| Formula | Symmetry | Case | Functional | Remark | Formation energy [eV/atom] | observed |
|---|---|---|---|---|---|---|
| ScInN2 | R3m | - | DFT-r2SCAN | doubtful: it includes the strain energy of another functional's geometry | -0.99 | - |
| Cs2Pt3Si4 | No. 72 | without spin polarization | r2SCAN+rVV10 | - | -0.41 | - |
| K2O (potassium oxide) | No. 62 | - | r2SCAN+rVV10 | - | -1.20 | K2O (antifluorite, Fm-3m): formation enthalpy -363.2 kJ/mol (298 K) |
| Ag2CuAsS4 | No. 82 | - | DFT-r2SCAN | - | -0.19 | - |
| KSn4P3 | R-3m | - | r2SCAN+rVV10 | - | -0.13 | - |
| Zr3N4 (zirconium(IV) nitride) | No. 12 | - | DFT-PBE | - | -1.53 | - |
| alpha-MoB2 | P6/mmm | - | DFT-r2SCAN | - | -0.27 | formation enthalpy -96.2 kJ/mol, or -0.332 eV/atom (hexagonal, 298 K) |
| SnSiS3 | No. 14 | - | DFT-PBE | - | -0.55 | - |
| LiYSe2 | No. 166 | - | r2SCAN+rVV10 | - | -1.98 | - |
| ZnGeO3 (zinc metagermanate) | No. 15 | - | DFT-r2SCAN | doubtful: it includes the strain energy of another functional's geometry | -1.74 | - |
| KSb4F13 | No. 87 | - | r2SCAN+rVV10 | - | -2.56 | - |
| Mg2GaSbO6 | No. 146 | - | DFT-HSE06 | - | -2.13 | - |
| Cd2SeCl2 | P-3m1 | - | r2SCAN+rVV10 | - | -1.11 | - |
| Li6CoCrO4F4 | No. 10 | - | r2SCAN+U | - | -2.61 | - |
| YPaAl2C3 | Pmn21 | - | DFT-r2SCAN | - | -0.46 | - |
| PbCl2-type BaBrCl | Pnma | - | r2SCAN0 | - | -2.88 | - |
| YP3O9 (yttrium metaphosphate) | No. 9 | - | r2SCAN0 | - | -2.80 | - |
| CsAsS2 | No. 15 | - | DFT-r2SCAN | - | -0.76 | - |
| YPt2B2C (yttrium platinum borocarbide) | No. 139 | - | DFT-r2SCAN | - | -0.69 | - |
| TiMoAl2 | No. 139 | - | DFT-r2SCAN | - | -0.37 | - |
| K5Fe3Cl12 | No. 42 | - | r2SCAN+U+rVV10 | - | -1.70 | - |
| cubic perovskite cesium magnesium chloride | - | - | DFT-r2SCAN | - | -2.25 | - |
| Au2PdSn | No. 187 | - | DFT-r2SCAN | - | -0.01 | - |
| Ca2Si2I | No. 194 | - | r2SCAN+rVV10 | - | -0.86 | - |
| WVN | No. 160 | - | DFT-r2SCAN | - | -0.54 | - |
| Ti3In5 | No. 65 | - | DFT-r2SCAN | - | -0.17 | - |
| Ca2Yb2Sb2O | No. 139 | - | r2SCAN+rVV10 | - | -1.83 | - |
| Sc2Al6H | No. 44 | - | DFT-r2SCAN | - | -0.35 | - |
| anti-Ruddlesden-Popper Sr4P2O | - | - | DFT-HSE06 | - | -1.65 | - |
| KPbBr3 (potassium lead tribromide) | No. 148 | - | r2SCAN+rVV10 | - | -1.40 | - |
| Rb4F2BrCl | No. 83 | - | DFT-r2SCAN | - | -2.43 | - |
| Pb2HgO2F2 | No. 12 | - | r2SCAN+rVV10 | - | -1.56 | - |